Computed values

1. Fm-3m CaTe(100) on F-43m BN(110): r²SCAN+rVV10 separation work 0.304 J/m^2, shortest film–substrate distance 2.60 angstrom, dipole-induced potential shift at the interface -0.320 eV
2. cubic LaS(100)/tetragonal AgLaOS(102) junction: r²SCAN+rVV10 (remark: this method failed a lab check: work of separation) separation work 1.20 J/m^2
3. Pnma MoO3(100) on Fm-3m ZrO2(110): r²SCAN+rVV10 separation work 0.704 J/m^2, shortest film–substrate distance 2.25 angstrom, dipole-induced potential shift at the interface 1.12 eV
4. hexagonal PdTe(10-10)/fcc Pt(100) junction: r²SCAN+rVV10 separation work 2.66 J/m^2, shortest film–substrate distance 2.53 angstrom, contact potential difference -0.886 eV
5. BaO-terminated cubic perovskite-type BaZrO3(001) with a Sb(0001) overlayer: r²SCAN+rVV10 (remark: this method failed a lab check: a work of adhesion's change between two substrates) ideal work of separation (W_sep) 0.31 J/m^2, adhesion work (no more than twice the surface energy of the metal) 0.31 J/m^2
6. olivine-type BeAl2O4(100) with an Al3Sc(111) overlayer: r²SCAN+rVV10 (remark: this method failed a lab check: a work of adhesion's change between two substrates) ideal work of separation (W_sep) 1.66 J/m^2, adhesion work (no more than twice the surface energy of the metal) 1.66 J/m^2, equilibrium contact angle 84 degrees
7. I41/a BaAu2O4(100) on P63/mmc MoTe2(0001): r²SCAN+rVV10 separation work 0.854 J/m^2, shortest film–substrate distance 2.00 angstrom, dipole-induced potential shift at the interface -0.0656 eV
8. cubic SrTiO3(110)/perovskite GdScO3(100) junction: r²SCAN+rVV10 separation work 2.94 J/m^2, shortest film–substrate distance 1.97 angstrom, dipole-induced potential shift at the interface 0.288 eV
9. tetragonal FePt(001)/trigonal HfSe2(0001) junction: r²SCAN+rVV10 (remark: this method failed a lab check: work of separation) separation work 1.19 J/m^2
10. cubic TiW(110) [bcc (110)]/cubic ZnS(110) junction: r²SCAN+rVV10 (remark: this method failed a lab check: work of separation) separation work 2.52 J/m^2
11. Fm-3m LuS(100) on P-3m1 Ta2C(0001): r²SCAN+rVV10 separation work 2.50 J/m^2, shortest film–substrate distance 2.58 angstrom, contact potential difference -2.56 eV
12. L21 Co2FeAl(111)/hexagonal InGaO3(0001) junction: r²SCAN+rVV10 (remark: this method failed a lab check: work of separation) separation work 1.91 J/m^2
13. hexagonal BN(0001)/trigonal Ge2Sb2Te5(0001) junction: r²SCAN+rVV10 separation work 0.29 J/m^2, shortest film–substrate distance 3.66 angstrom, dipole-induced potential shift at the interface -0.24 eV
14. monoclinic CaGa4O7(20-1)/hexagonal WSe2(0001) junction: r²SCAN+rVV10 separation work 0.39 J/m^2, shortest film–substrate distance 2.93 angstrom, dipole-induced potential shift at the interface 0.40 eV
15. HfO2(001) (tetragonal zirconia type) with a W(110) overlayer: r²SCAN+rVV10 (remark: this method failed a lab check: a work of adhesion's change between two substrates) ideal work of separation (W_sep) 2.15 J/m^2, adhesion work (no more than twice the surface energy of the metal) 2.15 J/m^2, equilibrium contact angle 117 degrees
16. P21/c MoO2(010) on P63/mmc LiO(0001): r²SCAN+rVV10 (remark: this method failed a lab check: work of separation) separation work 0.701 J/m^2
17. rhombohedral Ti2O3(0001)/hexagonal La(0001) junction: r²SCAN+rVV10 separation work 2.28 J/m^2, shortest film–substrate distance 2.34 angstrom, contact potential difference 0.00 eV
18. tetragonal CaMoO4(001)/triclinic HfZrO4(001) [baddeleyite (001)] junction: r²SCAN+rVV10 separation work 2.12 J/m^2, shortest film–substrate distance 2.23 angstrom, dipole-induced potential shift at the interface -0.342 eV
19. orthorhombic Si2CN4(100)/rhombohedral AgInO2(01-12) junction: r²SCAN+rVV10 separation work 1.32 J/m^2, shortest film–substrate distance 1.66 angstrom, dipole-induced potential shift at the interface 0.81 eV
20. monoclinic Zn3Mo2O9(001)/hexagonal CdSe(11-20) junction: r²SCAN+rVV10 separation work 0.700 J/m^2, shortest film–substrate distance 2.27 angstrom, dipole-induced potential shift at the interface 1.38 eV
21. C15 ZrW2(111)/cubic HfW2(111) junction: r²SCAN+rVV10 separation work 7.38 J/m^2, shortest film–substrate distance 2.67 angstrom, contact potential difference 1.37 eV
22. P63mc ZnS(0001)A [4H polytype] on P-3m1 La2O3(0001): r²SCAN+rVV10 separation work 1.03 J/m^2, shortest film–substrate distance 1.99 angstrom, dipole-induced potential shift at the interface 1.76 eV
23. Fm-3m Au(111) on P63/mmc WSe2(0001): r²SCAN+rVV10 (remark: this method failed a lab check: work of separation) separation work 0.649 J/m^2
24. hexagonal Hf(10-11)/tetragonal Cu2ZnSnSe4(100) junction: r²SCAN+rVV10 (remark: this method failed a lab check: work of separation) separation work 2.82 J/m^2